| Compound | Symmetry | Method | Result |
|---|---|---|---|
| Ge | Cmcm | DFT (PBEsol) | unit cell volume (24 atoms) 590.8 Å³ |
| Sr2MnZrO6 | Fm-3m | r²SCANh | cell volume 491.6 Å³; number of formula units Z 4; volume per atom 12.29 Å³ |
| hexagonal BaPt | P6$_3$/mmc | DFT (r2SCAN) | volume of the unit cell 121.8 Å³; number of formula units Z 2 |
| cotunnite-type CaH2 | Pnma | DFT (r2SCAN) | volume of the unit cell (12 atoms) 142.1 Å³ |
| monoclinic TiB$_3$N$_4$ | Pm | DFT-LDA | unit cell volume (Z = 1) 60.13 Å³; volume per atom 7.517 Å³ |
| orthorhombic KAu$_2$AsO$_4$ | I222 | DFT (PBEsol) | unit-cell volume (Z = 2) 272.4 Å³ |
| orthorhombic triuranium octoxide | Cmmm | r²SCAN+U | volume of the conventional unit cell (22 atoms) 337.9 Å³ |
| CsKLi4AsP | Pmm2 | PET-MAD-S 1.6+D3(BJ) (machine-learned potential) | cell volume V 189.1 Å³; number of formula units Z 1; volume per atom 23.64 Å³ |
| Sc5MgIn3 | P63/mcm | DFT (r2SCAN) | unit cell volume 409.7 Å³; number of atoms in the cell 18; volume per atom 22.76 Å³ |
| gold | - | hybrid DFT (HSE06) | volume of the conventional unit cell (4 atoms) 70.28 Å³ |
| monoclinic Mn$_{24}$Ru$_5$ | C2 | DFT (r2SCAN) | unit-cell volume 794.0 Å³; number of atoms in the cell 58 |
| orthorhombic TlSrInTe$_3$ | Cmcm | r²SCAN+rVV10 | unit cell volume 868.3 Å³; number of atoms in the cell 24; volume per atom 36.18 Å³ |
| WTeMoO9 | P3m1 | DFT (PBEsol) | unit-cell volume 163.5 Å³; number of atoms in the cell 12; volume per atom 13.63 Å³ |
| orthorhombic PtRh | Pmmn | vdW-DF-cx | unit-cell volume (Z = 2) 57.70 Å³ |
| orthorhombic Ti$_2$O$_3$F$_2$ | Cmmm | DFT (r2SCAN) | unit cell volume (Z = 2) 178.1 Å³ |
| rhombohedral RuV(BO$_3$)$_2$ | R$\bar{3}$ | DFT (r2SCAN) | volume of the conventional unit cell (hexagonal axes, Z = 3) 271.5 Å³; volume per atom 9.050 Å³ |
| trigonal ZrMoCN | P3m1 | DFT (r2SCAN) | volume of the unit cell 92.91 Å³; number of atoms in the cell 8 |
| orthorhombic Co$_2$Pt$_2$Cu$_5$ | Imm2 | DFT (r2SCAN) | unit cell volume 223.6 Å³; number of atoms in the cell 18 |
| rhombohedral HfW$_6$O$_{12}$ | R$\bar{3}$ | DFT (r2SCAN) | unit-cell volume (hexagonal axes) 707.9 Å³; number of atoms in the cell 57 |
| orthorhombic CsAuTiTeSe$_2$ | Cmcm | r²SCAN+rVV10 | cell volume V 682.1 Å³; number of formula units Z 4 |
| orthorhombic beryllium diboride | Cmcm | DFT (r2SCAN) | volume of the conventional unit cell 92.16 Å³; number of formula units Z 4 |
| hexagonal KCuSe | P6$_3$/mmc | DFT (r2SCAN) | volume of the conventional unit cell 144.5 Å³; number of atoms in the cell 6 |
| orthorhombic RbU$_2$O$_6$ | Pmc2$_1$ | DFT (r2SCAN) | unit cell volume 319.0 Å³; number of atoms in the cell 18 |
| AlCs2Cl5 | P4/mmm, #123 | DFT (r2SCAN) | cell volume V (Z = 1) 268.6 Å³ |